First-principles data

PBE predicts that vanadia (V2O5) (I4/mmm, tetragonal) has a volume of the conventional unit cell (14 atoms) of 218.6 Å³.
PET-OMat-S (machine-learned potential) predicts that LiCu2VS4 (P-42m, tetragonal) has a cell volume of 172.6 Å³ and a number of formula units Z of 1.
MEAM (force field) gives Co3Al4 (Cm, monoclinic) a volume of the conventional unit cell (14 atoms) of 181.0 Å³.
r2SCAN+rVV10 predicts that CaNbB4 (P6/mmm, hexagonal) has a conventional cell volume of 62.40 Å³ and a number of atoms in the cell of 6.
HISS gives Pb2GeSn (R-3m, rhombohedral) a unit cell volume (hexagonal axes) of 820.4 Å³ and a number of formula units Z of 6.
r2SCAN gives La10Co7Ga3 (Pmc2_1, orthorhombic) a unit-cell volume of 984.0 Å³ and a number of formula units Z of 2.
MACE-MPA-0 (machine-learned potential) predicts that MgCd6O7 (C2/m, monoclinic) has a volume of the conventional unit cell (Z = 2) of 365.6 Å³.
PBE predicts that rutile-type calcium dibromide has a unit-cell volume of 207.1 Å³, a number of formula units Z of 2 and a volume per atom of 34.52 Å³.
r2SCAN+rVV10 gives Hg2OS (P1) a volume of the conventional unit cell (80 atoms) of 1667 Å³ and a volume per atom of 20.84 Å³.
HSE06+D3 gives ZnSO4·7H2O (P212121) a volume of the unit cell (Z = 4) of 939.6 Å³ and a volume per atom of 8.700 Å³.
r2SCAN+rVV10 gives C20H24CdCl2N4O10 (P-1, triclinic) a volume of the conventional unit cell of 578.9 Å³, a number of atoms in the cell of 61 and a volume per atom of 9.490 Å³.
r2SCAN predicts that CsYHgF6 (Imma, orthorhombic) has a volume of the conventional unit cell (Z = 4) of 777.6 Å³ and a volume per atom of 21.60 Å³.
PET-MAD-S 1.6 (machine-learned potential) predicts that defect chalcopyrite zinc indium telluride has a unit cell volume (Z = 2) of 478.4 Å³.
LDA gives W2Si (P-3m1, trigonal) a unit cell volume (3 atoms) of 43.44 Å³ and a volume per atom of 14.48 Å³.
PET-OMat-S (machine-learned potential) predicts that InCu2Sb (P-6m2, hexagonal) has a volume of the unit cell of 76.49 Å³ and a number of atoms in the cell of 4.
PET-OMAD-S+D3(BJ) (machine-learned potential) predicts that In2TeSe (P3m1, trigonal) has a unit cell volume of 239.4 Å³ and a number of formula units Z of 2.
r2SCAN predicts that AgCuInGaSe2Te2 (C2, monoclinic) has a volume of the conventional unit cell (16 atoms) of 441.8 Å³ and a volume per atom of 27.61 Å³.
PET-OMat-S+D3(BJ) (machine-learned potential) gives Sr2CaGa3Si3H3 (R3, rhombohedral) a volume of the conventional unit cell (hexagonal axes, 36 atoms) of 632.4 Å³.
r2SCAN+rVV10 gives Nd3MnBi5 (P63/mcm) a cell volume V (Z = 2) of 516.1 Å³.
MACE-MPA-0 (machine-learned potential) predicts that Au5CuBi4 (I4, tetragonal) has a unit cell volume (Z = 2) of 466.5 Å³.
rev-vdW-DF2 gives HgO (C2/c) a cell volume (Z = 4) of 136.0 Å³.
r2SCAN gives La2MgZn (Fm-3m, cubic) a volume of the conventional unit cell (16 atoms) of 459.5 Å³.
PBEsol predicts that spinel MgRh2O4 has a unit-cell volume of 619.9 Å³ and a number of formula units Z of 8.
r2SCAN predicts that calcium-ferrite-type CaGa2O4 has a cell volume V of 287.3 Å³ and a number of formula units Z of 4.